According to r2SCAN+rVV10, Pnma BaCeO3(001) covered by Pm-3m BaZrO3(110) has a work of interfacial separation of 2.64 J m-2, a shortest nearest-neighbor distance across the interface of 2.09 Å and an interfacial dipole energy of 0.36 eV.
According to DFT-r2SCAN, Ti3CuBi (P4/nmm) has a volume per atom of 18.0 Å3/atom.
According to r2SCAN+rVV10 with HSE06 band edges, the H interstitial in 1T-ZrS2 (under the most favorable growth conditions for the defect) (remark: further charges may be stable) has an energy of defect formation with the Fermi level at the gap centre of 0.76 eV.
According to DFT-r2SCAN, La5Y6Sc (C2/m) has an average Bader charge of La of -0.10 e, an average Bader charge of Y of 0.15 e and an average Bader charge of Sc of -0.36 e.
According to DFT-r2SCAN, CaCo3Rh3As4 (P-6m2) has a maximum spin moment within an atomic sphere of 1.32 μB.
According to DD-RSH-CAM, Li on Zn's site in Zn4Se3S (R3m) (site 3a at 0 0 0.74) (remark: further charges may be stable) has an E(-/+) - E_VBM of 0.17 eV and an E_CBM - E(-/+) of 2.93 eV.
According to DFT-HSE06, a random alloy of Y0.75La0.25CoO3 (Pnma) has a calculated bandgap of 2.74 eV.
According to DFT-r2SCAN, LiTlPbF4 (P21/m) has a volume per atom of 17.1 Å3/atom.
According to r2SCAN+rVV10, Rh3Pb2S2 (C2/m) has a current spin polarisation (positive for majority spin) of 0.00 %, an rms Fermi velocity of 3.11 10⁵ m/s, a lowest plasma frequency ωp along any direction of 1.76 eV, a resistivity scaling figure of merit ρ0 × λ of 33.6 10⁻¹⁶ Ω m², a ρλ along the best axis of 25.3 10⁻¹⁶ Ω m² and a product of bulk resistivity and mean free path along the least favourable axis of 53.2 10⁻¹⁶ Ω m².
According to LDA+U, C substituting for S (site 4 of 5) in 15R-ZnS (R3m) (5% C) has a calculated maximum gap around the Fermi energy of 2.198 eV and a calculated gap between the highest occupied and lowest unoccupied levels of 0.000 eV. In experiments on undoped ZnS (β, F-43m), the band gap is 3.6 eV (0 K).
According to DFT-HSE06, Cd6S2Se3Te (Cm) has a calculated Eg (direct) of 1.244 eV.
According to DFT-r2SCAN, In2Al2C (P-3m1) has a calculated bandgap of 0.00 eV.
At the r2SCAN, from the optical spectrum level, Zr6Pb2O (P4/mnc) shows a free-carrier plasma frequency ωp of 2.27 eV.
At the DFT-HSE06 level, SnZn3Se3Te (P3m1) shows a calculated Eg (direct) of 1.579 eV and a directional harmonic mean hole mass ⟨1/mh*⟩⁻¹ of 0.318 m_e.
According to DFT-HSE06, holes in TlDyTe2 (R-3m) has an absolute Seebeck coefficient S(T = 300 K) at doping level N = 1e+18 cm⁻³ of 289 μV/K, an absolute Seebeck coefficient S(T = 300 K) at doping level N = 1e+19 cm⁻³ of 118 μV/K and an absolute Seebeck coefficient S(T = 300 K) at doping level N = 1e+20 cm⁻³ of 33 μV/K.
At the DFT-r2SCAN level, HfCo6P4 (P-6m2) shows a N(EF) of 0.29 per eV per atom.
At the DFT-r2SCAN level, Sn2Nb2O7 (C2/m) shows a phonon frequency ω of the mode with the highest Raman intensity of 763 cm^-1, a percentage share of the strongest Raman line in the spectrum's area of 49, a scattering efficiency of the strongest Raman line of 3000 ×10⁻⁹ per cm per sr, a Raman scattering efficiency integrated over the whole spectrum of 6100 ×10⁻⁹ per cm per sr and a mean optical dielectric constant of 5.75.
According to r2SCAN with HSE06 band edges, Zn vacancy in MgHgZn2S4 (I-42m) (remark: further charges may be stable) has a number of unpaired electrons in the +3 charge state of 1, a number of unpaired electrons in the +2 charge state of 0.00, a number of unpaired electrons in the 0 charge state of 0.00, a number of unpaired electrons in the -1 charge state of 1 and a number of unpaired electrons in the -2 charge state of 0.00.
At the DFT-r2SCAN level, BaScMgSn2 (I-4m2) shows an average imaginary part of the interband relative permittivity (800–2500 nm) of 15.
At the DFT-r2SCAN level, CaCu4Al (Cmmm) shows an electron–phonon coupling constant λ of 0.34, a percentage of the electron-phonon coupling constant λ from the three lowest branches of 28 %, a Tc of 0.00 K, an anisotropic Tc of 0.00 K, an electronic specific heat coefficient γ including electron-phonon enhancement of 8.7 mJ/(K² mol of formula units) and a density of states at the Fermi level for both spins of 0.46 per eV per atom.
At the DFT-r2SCAN level, Pt5ZnAs (P4/mmm) shows a temperature coefficient of resistivity at 300 K of 0.34 % per K, a ρ(77 K) of 5.3 micro-ohm cm, a 8 nm wire resistivity at 300 K along the best of three axes of 42 micro-ohm cm, a current-weighted average electron MFP ⟨ℓ⟩ at 300 K of 7.3 nm, a Drude relaxation time at 300 K of 10 fs and an electron thermal conductivity ke at 300 K (WF law) of 29 W/(m K).
At the DFT-r2SCAN level, Cr2IrC (P63/mmc) shows an unscreened Drude ħω_p of 3.71 eV, a ħω of the lowest plasmon of 11.71 eV, a localised surface plasmon Q factor (−ε1/ε2) for 633 nm light of 0.07, a total solar absorptance of an opaque surface of 33 %, a VLT (10 nm film) of 11 % and an average imaginary part of the interband relative permittivity (800–2500 nm) of 65.
According to DFT-r2SCAN, the (100) surface of CaPdIn4 (Cmcm) (ending in CaPdIn4 over CaPdIn4) has an isotropic surface stress f (tensile positive) of 1.2 N/m.
At the DFT-r2SCAN level, Cu6AlSn (P-6m2) shows a L* (CIELAB colour) of 73, a CIELAB a* (+ red, − green) of 8, a CIELAB b* (+ yellow, − blue) of -9 and a colour coordinate C* (CIELAB) of 12.